Calculated properties

| compound | space group | theory | result |
|---|---|---|---|
| Cu2Co | P2/m, No. 10 | MEAM (force field) | volume of the unit cell (Z = 2) 70.32 Å³; volume per atom 11.72 Å³ |
| fcc Pd | - | DFT-PBE | volume of the unit cell (4 atoms) 61.26 Å³ |
| LaCd4Sr3 | P4/mmm, No. 123 | DFT-PBEsol | volume of the unit cell (Z = 1) 245.6 Å³ |
| In2BeS4 | Fd-3m, No. 227 | r2SCAN+rVV10 | volume of the unit cell (Z = 8) 1100 Å³; volume per atom 19.64 Å³ |
| MoScB4 | P6/mmm, No. 191 | DFT-r2SCAN | volume of the unit cell (Z = 1) 55.20 Å³; volume per atom 9.200 Å³ |
| Cd2SbO6P | Cmc21, No. 36 | DFT-HSE06 | volume of the unit cell (40 atoms) 560.8 Å³ |
| AlMoB2O6 | R32, No. 155 | r2SCAN+U | volume of the unit cell (hexagonal axes, 60 atoms) 541.8 Å³ |
| W2NbCN2 | P3m1, No. 156 | DFT-PBEsol | volume of the unit cell 62.31 Å³; number of atoms in the cell 6 |
| C18H32Cl2CoN12O4 | P-1, No. 2 | r2SCAN+rVV10 | volume of the unit cell 665.2 Å³; number of formula units Z 1 |
| NaAlTe2 | I4/mcm | SCAN | volume of the unit cell (16 atoms) 464.5 Å³ |
| GaCuSe2 | P3m1, No. 156 | DFT-PBEsol | volume of the unit cell 86.93 Å³; number of atoms in the cell 4; volume per atom 21.73 Å³ |
| Ni15InAlSi7O32 | Cm | r2SCAN+U | volume of the unit cell (Z = 2) 1070 Å³ |